First-principles data

Calculations on 1L-WSi₂N₄ contacted by In (001) with r2SCAN+rVV10 yield a unrelaxed work of separation of 0.293 J/m², a spacing of 3.559 Å, a work function of the contact of 4.052 eV and a change of vacuum level on adding the sheet of -0.308 eV.

Calculations on 1L-PdSe₂ contacted by IrTe₂ with r2SCAN+rVV10 yield a unrelaxed work of separation of 0.342 J/m², a spacing of 3.077 Å and a work function of the contact of 5.141 eV.

With r2SCAN+rVV10, we obtain for 1L-WS₂ contacted by Hf (0001) a unrelaxed work of separation of 2.665 J/m², a spacing of 1.801 Å, a work function of the contact of 4.570 eV and a change of vacuum level on adding the sheet of -0.014 eV.

With r2SCAN+rVV10, we obtain for 1L-InSe contacted by Cr (110) (remark: the sheet didn't stay whole) a unrelaxed work of separation of 3.919 J/m², a spacing of 1.941 Å, a work function of the contact of 5.041 eV and a change of vacuum level on adding the sheet of 0.068 eV.

Calculations on 1L-phosphorene contacted by Mo (100) with r2SCAN+rVV10 (remark: the sheet didn't stay whole) yield a unrelaxed work of separation of 6.77 J/m², a spacing of 1.54 Å, a work function of the contact of 3.89 eV and a change of vacuum level on adding the sheet of 0.657 eV.

With r2SCAN+rVV10, we obtain for 1L-GaTe contacted by Ir (100) a unrelaxed work of separation of 1.611 J/m², a spacing of 2.378 Å, a work function of the contact of 5.742 eV and a change of vacuum level on adding the sheet of -1.318 eV.

With r2SCAN+rVV10, we obtain for monolayer WSi2N4 on Co(10-10) a unrelaxed work of separation of 0.567 J/m², a spacing of 2.553 Å, a work function of the contact of 4.876 eV and a change of vacuum level on adding the sheet of -1.474 eV.

Calculations on 1L-ZrNCl contacted by TiC (100) with r2SCAN+rVV10 yield a unrelaxed work of separation of 0.368 J/m², a spacing of 3.12 Å, a work function of the contact of 4.65 eV and a change of vacuum level on adding the sheet of 0.106 eV.